Simulation summary

With r²SCAN, we obtain for trigonal Co2Al4O9 (P-3) a unit-cell volume of 254.4 Å³ and a number of atoms in the cell of 30. Calculations on ScZnGaAl (Pmmm) with AM05 yield a unit-cell volume (4 atoms) of 65.12 Å³ and a volume per atom of 16.28 Å³. With LDA, we obtain for rhombohedral PtBi2SnO6 (R3) a unit-cell volume (hexagonal axes, Z = 3) of 417.7 Å³. Calculations on fluorite-type SrCl2 (Fm-3m) with PBE+D3(BJ) yield a unit-cell volume (12 atoms) of 336.2 Å³ and a volume per atom of 28.01 Å³. With PET-MAD-S 1.6 (machine-learned potential), we obtain for orthorhombic InAl3P2Sb2 (Amm2) a unit-cell volume (16 atoms) of 415.2 Å³. Calculations on PbSn3S4 (Pm) with rev-vdW-DF2 yield a unit-cell volume (8 atoms) of 197.5 Å³. Calculations on GeHf3O8 (P-4m2) with MACE-MPA-0 (machine-learned potential) yield a unit-cell volume (12 atoms) of 336.7 Å³. Calculations on As2TeO6 (Aea2) with PBEsol yield a unit-cell volume of 479.3 Å³ and a number of atoms in the cell of 36. Calculations on Cs4Sn3PbCl12 (Im-3m) with PBEsol yield a unit-cell volume of 1359 Å³ and a number of atoms in the cell of 40. Calculations on cubic LiHfPtIn (F-43m) with r²SCAN yield a unit-cell volume (Z = 4) of 269.9 Å³ and a volume per atom of 16.87 Å³. Calculations on rhombohedral Sc5Ti2B8C2H2 (R3m) with r²SCAN yield a unit-cell volume (hexagonal axes, 57 atoms) of 563.2 Å³. With r²SCANh, we obtain for orthorhombic MgHgSe2 (Pmn2_1) a unit-cell volume (8 atoms) of 221.1 Å³. With PBEsol, we obtain for monoclinic YInGaN3 (C2/m) a unit-cell volume (Z = 4) of 295.4 Å³. Calculations on monoclinic In2SiGeO7 (Cm) with PBEsol yield a unit-cell volume (22 atoms) of 274.5 Å³ and a volume per atom of 12.48 Å³. With r²SCAN, we obtain for trigonal Mn2Ru4N (P-3m1) a unit-cell volume of 85.05 Å³ and a number of formula units Z of 1. With PBE, we obtain for B2 CoAl a unit-cell volume (Z = 1) of 23.20 Å³ and a volume per atom of 11.60 Å³.